Formula & Symmetry & Method & Result \\
\hline
orthorhombic SrBi2Ta2O9 (strontium bismuth tantalate) & Aea2 & r2SCAN meta-GGA & magnitude of the Bi quadrupole coupling constant 539 MHz; highest Bi NQR frequency 89.3 MHz; electric field gradient Vzz at Ta -10.7 ×10²¹ V/m²; η of the EFG at Ta 0.40; magnitude of the Ta quadrupole coupling constant 817 MHz; highest Ta NQR frequency 172 MHz \\
rhombohedral InTl2KCl6 & R-3 & r2SCAN+rVV10 & magnitude of the Cl quadrupole coupling constant 19.6 MHz; highest Cl NQR frequency 9.85 MHz \\
tetragonal NiCoBaGe2 & I-4m2 & r2SCAN meta-GGA & magnitude of the Co quadrupole coupling constant 12.7 MHz; highest Co NQR frequency 2.73 MHz; electric field gradient Vzz at Ni -0.37 ×10²¹ V/m²; η of the EFG at Ni 0.15; magnitude of the Ni quadrupole coupling constant 1.45 MHz; highest Ni NQR frequency 0.727 MHz \\
tetragonal CuNiCaSi2 & I-4m2 & r2SCAN meta-GGA & magnitude of the Ni quadrupole coupling constant 0.690 MHz; highest Ni NQR frequency 0.345 MHz; electric field gradient Vzz at Cu 0.81 ×10²¹ V/m²; η of the EFG at Cu 0.00; magnitude of the Cu quadrupole coupling constant 4.30 MHz; highest Cu NQR frequency 2.15 MHz \\
orthorhombic Sr2BaAs6 & Cmmm & r2SCAN+rVV10 & magnitude of the Sr quadrupole coupling constant 24.6 MHz; highest Sr NQR frequency 4.05 MHz \\
BaPdAl3 & I4mm & r2SCAN meta-GGA & magnitude of the Pd quadrupole coupling constant 37.5 MHz; highest Pd NQR frequency 11.3 MHz \\
hexagonal Ga2ZnMg5 & P63/mmc & r2SCAN meta-GGA & magnitude of the Ga quadrupole coupling constant 3.38 MHz; highest Ga NQR frequency 1.69 MHz \\
tetragonal IrScLa & P4/nmm & r2SCAN meta-GGA & magnitude of the Sc quadrupole coupling constant 7.98 MHz; highest Sc NQR frequency 1.71 MHz \\
monoclinic CuBiSrS3 & P21/m & r2SCAN meta-GGA & magnitude of the Bi quadrupole coupling constant 119 MHz; highest Bi NQR frequency 19.7 MHz; electric field gradient Vzz at Cu 1.58 ×10²¹ V/m²; η of the EFG at Cu 0.45; magnitude of the Cu quadrupole coupling constant 8.40 MHz; highest Cu NQR frequency 4.34 MHz \\
serrabrancaite (MnPO4·H2O) & - & r2SCAN+U & magnitude of the H quadrupole coupling constant 0.218 MHz; highest H NQR frequency 0.168 MHz; electric field gradient Vzz at P -0.90 ×10²¹ V/m²; η of the EFG at P 0.93 \\
MgGa2TeS6 & C2/c & r2SCAN meta-GGA & magnitude of the Ga quadrupole coupling constant 23.3 MHz; highest Ga NQR frequency 11.8 MHz; electric field gradient Vzz at Te 17.0 ×10²¹ V/m²; η of the EFG at Te 0.73 \\
Na3Sc3ZrS8 & R-3m & r2SCAN meta-GGA & magnitude of the Sc quadrupole coupling constant 0.734 MHz; highest Sc NQR frequency 0.152 MHz; electric field gradient Vzz at Zr 0.81 ×10²¹ V/m²; η of the EFG at Zr 0.00; magnitude of the Zr quadrupole coupling constant 3.47 MHz; highest Zr NQR frequency 1.04 MHz \\